DFT results

* Mo-Co-Pt compound MoCoPt2 (P4/mmm): DFT-PBEsol volume of the unit cell (4 atoms) 55.42 Å³
* ScHfN (scandium hafnium nitride) (P3m1): optB88-vdW volume of the unit cell 47.12 Å³, number of atoms in the cell 3, volume per atom 15.71 Å³
* WAlO4 (tungsten aluminum oxide) (Cmmm): PET-OMat-S (machine-learned potential) (remark: doubtful: it relaxed to a cell whose proportions differ from the given one's by over 8%) volume of the unit cell (Z = 2) 126.7 Å³
* AlP (aluminum phosphide) (P-6m2): DFT-r2SCAN volume of the conventional unit cell (2 atoms) 33.38 Å³
* rhombohedral AgBiSe2 (R-3m): DFT-PBE volume of the conventional unit cell (hexagonal axes, 12 atoms) 303.0 Å³
* CrSi2-type WAl2: revTPSS unit-cell volume 135.5 Å³, number of formula units Z 3
* Na2InGaSe4 (sodium indium gallium selenide) (P2/m): DFT-r2SCAN volume of the conventional unit cell (16 atoms) 388.3 Å³
* Ga6Sb5As (P3m1): DFT-PBEsol conventional cell volume 331.4 Å³, number of formula units Z 1
* Mn3Pd5 (Cmmm): DFT-r2SCAN volume of the unit cell 237.3 Å³, number of formula units Z 2
* rock-salt ZrC (Fm-3m): rev-vdW-DF2 unit cell volume 103.1 Å³, number of atoms in the cell 8
* YbIn (Pm-3m): DFT-r2SCAN conventional cell volume 53.63 Å³, number of formula units Z 1
* Re-Ir compound ReIr7 (Fm-3m): DFT-r2SCAN unit cell volume 454.7 Å³, number of atoms in the cell 32
* GeSi3O8 (C2): DFT (LDA) volume of the unit cell 328.3 Å³, number of atoms in the cell 24, volume per atom 13.68 Å³
* Hf2Nb5N7 (hafnium niobium nitride) (C2/m): DFT-r2SCAN unit cell volume (Z = 2) 308.7 Å³
* W-Pd compound WPd4 (I4/m): SevenNet-l3i5 (machine-learned potential) unit cell volume (Z = 2) 151.8 Å³
* LaCo2Ge2 (lanthanum cobalt germanide) (I4/mmm): MACE-MPA-0 (machine-learned potential) unit cell volume (10 atoms) 172.4 Å³